| Compound | Symmetry | Method | me* (∥ ab) [m0] | Conduction-band effective mass along c [m0] |
|---|---|---|---|---|
| Rb3HgZn2F9 | P-3m1 | r²SCAN | 0.50 | 0.58 |